Crystal  Space group  Theory  max. atomic moment [Bohr magnetons]  Magnetization [T]  Energy by which FM order is favored over the best competing order [meV per magnetic atom]
NaCuFeF6  C2/c  PBE  3.71  0.41  45.3